Simulation summary

According to r2SCAN+rVV10, CuPd(110) on Ta2O5(100) (B-type pentoxide structure) has a spacing of 2.03 Å.

According to r2SCAN+rVV10, K(110) bonded to LaAlO3(11−20) (rhombohedral perovskite type) has a spacing of 2.57 Å.

According to r2SCAN+rVV10, Ir(111) on ZrSiO4(100) (zircon structure) has a spacing of 2.00 Å.

At the r2SCAN+rVV10 level, Ru(0001) on NaTaO3(120) (orthorhombic perovskite structure) shows a spacing of 1.50 Å.